r2SCAN+rVV10 run on La2ReO5(CN) in Pm finished: formation energy = -2.15 eV/atom